DFT-r2SCAN run on ZrFe5Ge [Pmma] finished: ΔHf = -0.21 eV atom⁻¹